Task: estimate the PBE result for LaGdO2S (space group P3m1, no. 156) (remark: another spin order may be lower).
Answer: magnetic moment 7.0 μB/formula unit